PET-OMAD-S (machine-learned potential) run on MgTiS3 (space group R-3) (remark: without LO-TO splitting) finished: top optical phonon = 351 cm-1